At the DFT-LDA level, InCu3 (P-6m2) shows a volume of the unit cell (4 atoms) of 54.79 Å³.
At the rev-vdW-DF2 level, PbGe4SiN8 (C2/m) shows a volume of the unit cell of 306.9 Å³, a number of atoms in the cell of 28 and a volume per atom of 10.96 Å³.
According to PBEsol+D3, Se (P3121, no. 152) has a volume of the unit cell (3 atoms) of 72.28 Å³.
According to r²SCAN, Nb2Te2S (P21/m) has a volume of the unit cell of 231.0 Å³ and a number of formula units Z of 2.